formula	space group	functional	frequency of the strongest IR mode [1/cm]	integrated molar absorption coefficient of the strongest IR band [km/mol]	summed IR intensity ΣI_IR [km/mol]	highest polar longitudinal optical phonon frequency [1/cm]
Ca3MoO6	R-3, #148	r2SCAN	374	2881	10935	731
Na2SnO3	C2/c	r2SCAN	363	563	2731	605
ScHfWO6	P42nm	r2SCAN+U and HSE06	499	3855	13106	801
thallium lead triiodide	Cmcm, #63	r2SCAN+rVV10 and r2SCAN	60	160	601	118
SrGa2Te4	Cccm	r2SCAN+rVV10 and r2SCAN	181	457	1293	224
pyrochlore gadolinium hafnate	-	r2SCAN and HSE06	290	6601	11436	681
caesium hexafluorotitanate	P-3m1, #164	r2SCAN	558	1589	2799	647
Mn2PdO6	C2/m, #12	r2SCAN+U+rVV10 and HSE06	491	4177	8398	700
CuPSe4	C2/c, #15	r2SCAN+rVV10 and r2SCAN	461	1115	1508	492
Dy2NiMnO6	P21/c	r2SCAN+U and HSE06	464	1115	8385	697
Rb3(B12H12)I	R-3m, #166	r2SCAN	2537	2229	4979	2587
Rb2PdTe2	Immm, #71	r2SCAN+rVV10 and r2SCAN	196	92.3	241	202
melilite-type Ba2CuGe2O7	-	r2SCAN and HSE06	307	1560	6917	832
BaSrAl4O8	Imm2, #44	r2SCAN	787	1153	8435	961
HgBeSe2	I-42d, #122	r2SCAN	466	781	1525	496
CrSnGeO6	P42nm	r2SCAN+U and HSE06	457	3250	11349	810